Simulation summary

Within DFT-r2SCAN, monoclinic Ru₃OsP₄ (Pm, #6) is found to have a magnetic moment per formula unit of 0.22 μB.